First-principles data

AgCsI<sub>2</sub>(010) (space group #36)
functional: r2SCAN
surface ionization energy: 5.07 eV

Heusler GaTiNi<sub>2</sub> (space group #225)
functional: r2SCAN
avg. Bader vol. (Ni): 13.5 Å3
avg. Bader vol. (Ti): 9.4 Å3
avg. Bader vol. (Ga): 13.2 Å3